DFT results

At the r2SCAN+U level, MoMnMg2O6 [P1, triclinic] shows a valence band edge splitting ΔE_v between spin channels of 2.00 eV and a conduction band edge splitting ΔE_c between spin channels of 1.20 eV.
According to r2SCAN, FeBaN3 [Amm2, orthorhombic] has a net magnetic moment μ of 0.0 μ_B/atom.